First-principles data

compound	space group	theory	maximum spin moment within an atomic sphere [μ_B]
YMnW2O8	#1	r²SCAN+U	4.08